Calculated properties

r²SCAN+rVV10 gives BiSe2 (space group C2/m) a modulus of rigidity (G) of 15.6 GPa, a Young's modulus of 40.1 GPa, a negative ratio of transverse to axial strain of 0.29, a ρ of 7.30 g cm⁻³, a bulk modulus (K) of 27.2 GPa and a universal anisotropy index A^U of 3.0.

DFT-HSE06 predicts that the (111) C2N2S2Sr surface (space group C2/c) (outermost layer S, subsurface C, from the bulk band edges) has a surface electron affinity (EA) of 2.14 eV.

r²SCAN+rVV10 gives monolayer GaTe on TiN(100) an unrelaxed work of adhesion of 0.517 J/m^2, a vertical distance between the monolayer and the surface of 3.234 angstrom, a contact work function of 2.814 eV and a vacuum level shift on adding the 2D layer of 0.961 eV.

DFT-r2SCAN gives Ag4O8Pd3Zn (space group C2/m) an elastic constant C11 of 169 GPa, an elastic constant C12 of 92.7 GPa, an elastic constant C13 of 112 GPa, an elastic constant C23 of 120 GPa and an elastic constant C33 of 335 GPa.

r²SCAN+rVV10 gives F-43m BP(100) on Ia-3 Sc2O3(100) an ideal work of separation of 2.20 J/m^2, a shortest interfacial contact distance of 1.31 angstrom and an interface dipole potential step ΔV of 2.46 eV.

r²SCAN+rVV10 predicts that InS3Sb (space group Pnma) (calculated at 300 K) has a median mean free path Λ of thermal energy carriers of 9.0 nm, a thermal-conductivity-weighted median phonon group velocity of 1.7 km/s and a median phonon lifetime (heat-carrying modes) of 5.9 ps.

DFT-r2SCAN predicts that BaF6Ir (space group R-3m) has a n(Ba 5p) per atom summed over filled states of 6.0, a mean energy of the filled barium 5p states measured from the valence band edge of -11.13 eV, a n(Ir 5d) per atom summed over filled states of 6.4, a mean energy of the filled iridium 5d states measured from the valence band edge of -3.27 eV, a n(F 2p) per atom summed over filled states of 5.6 and a mean energy of the filled fluorine 2p states measured from the valence band edge of -4.53 eV.

r²SCAN+rVV10 predicts that orthorhombic CrB(010)/hexagonal WC(10-10) has an ideal work of separation of 6.73 J/m^2, a shortest interfacial contact distance of 2.09 angstrom and an interfacial contact potential of -1.18 eV.

r²SCAN+rVV10 predicts that GeKSe4Yb (space group P2_1) has a mean Bader basin volume V_Bader of K of 22.0 Å³, a mean Bader basin volume V_Bader of Yb of 15.8 Å³, a mean Bader basin volume V_Bader of Ge of 14.6 Å³ and a mean Bader basin volume V_Bader of Se of 35.5 Å³.

DFT-r2SCAN gives half-Heusler CoMnSb (space group F-43m) a calculated energy band gap of 0.00 eV.

r²SCAN+U gives MgMn4O22Si8 (space group P-1) an energy above the convex hull of 78 meV atom⁻¹ and a ρ of 3.30 g cm⁻³.

r²SCAN+rVV10 gives amorphous Se50Sb35Ag15 (remark: a learned potential made the glass) a harmonic heat capacity at 100 K of 0.201 kJ/(kg K), a harmonic heat capacity at 150 K of 0.226 kJ/(kg K), a harmonic heat capacity at 200 K of 0.237 kJ/(kg K), a harmonic heat capacity at 250 K of 0.243 kJ/(kg K), a harmonic heat capacity at 300 K of 0.246 kJ/(kg K) and a harmonic heat capacity at 400 K of 0.249 kJ/(kg K).

DFT-HSE06 predicts that amorphous As27Ge7Se56.1Te9.9 (remark: a learned potential made the glass) has a calculated bandgap energy with band tails omitted of 2.039 eV.

DFT-r2SCAN predicts that Al2Mg8Zn (space group Immm) has a mean Bader charge on magnesium atoms of 1.34 e, a mean Bader charge on zinc atoms of -3.45 e and a mean Bader charge on aluminum atoms of -3.65 e.

DFT-r2SCAN predicts that Ca6SnTl5 (space group Cmmm) has a real dielectric function ε_1(633 nm) of -11 and an imaginary relative permittivity (2nk) at 633 nm of 6.8.

DFT-PBEsol predicts that C3TaTi2 (space group Immm) has an electrical resistivity at 300 K of 14.2 μΩ cm.